DFT results

At the r2SCAN+rVV10 level, amorphous Si₃₄C₆₆ (at.%, mass density 2.610 g cm⁻³) (remark: a learned potential made the glass) shows a pressure of -0.4 GPa.
According to r2SCAN+rVV10, amorphous Si₇₀N₂₂H₈ (mass density 2.144 g cm⁻³) (remark: a learned potential made the glass) has a pressure of -3.5 GPa.
According to r2SCAN+rVV10, amorphous B₃₆N₂₇H₂₁Si₁₆ (mass density 2.786 g cm⁻³) (remark: a learned potential made the glass; the glass is under strong stress) has a pressure of 13.3 GPa.